Computed values

## Cu2LaMg in Fm-3m
HSE06 results
cell volume (Z = 4): 334.3 Å³

## Zn4Cu3Zr2 in Fmmm
r2SCAN results
cell volume: 540.4 Å³
number of formula units Z: 4
volume per atom: 15.01 Å³

## Sn4S5Se3 in P3m1
r2SCAN+D3(BJ) results
cell volume (12 atoms): 290.7 Å³

## Ta6Te3S in Amm2
HSE06+D3(BJ) results
cell volume: 394.1 Å³
number of formula units Z: 2

## Ti2HfPb3O9 in Cmmm
MACE-MPA-0+D3(BJ) (machine-learned potential) results
cell volume: 389.7 Å³
number of atoms in the cell: 30

## orthorhombic Cs2CdI4 in Pnma
r2SCAN+rVV10 results
cell volume: 1342 Å³
number of formula units Z: 4
volume per atom: 47.93 Å³

## VS2H in R3m
r2SCAN+D3(BJ) results
cell volume (hexagonal axes): 156.4 Å³
number of formula units Z: 3

## TaMoS2Te2 in P-6m2
PBE+D3(BJ) results
cell volume: 126.0 Å³
number of formula units Z: 1
volume per atom: 21.00 Å³

## Cr2SiO4 in Fddd
B3LYP results
cell volume (56 atoms): 654.1 Å³

## Sn2Rb2KCl8 in P-1
PBEsol results
cell volume (Z = 1): 518.5 Å³

## tin antimonide (SnSb) in P-6m2
LAK results
cell volume: 58.99 Å³
number of atoms in the cell: 2

## Mg3La2Ca2 in Cmmm
r2SCAN results
cell volume: 477.8 Å³
number of formula units Z: 2
volume per atom: 34.13 Å³

## pyrargyrite (silver orthothioantimonite)
PBE results
cell volume (hexagonal axes): 997.9 Å³
number of formula units Z: 6

## NiSmGe in I41md
r2SCAN results
cell volume (12 atoms): 234.1 Å³

## C12H16Cl2MnN2O3 in P-1
r2SCAN+rVV10 results
cell volume (72 atoms): 741.6 Å³

## silicon(IV) sulfide (SiS2) in Pna21
r2SCAN+rVV10 results
cell volume: 257.8 Å³
number of formula units Z: 4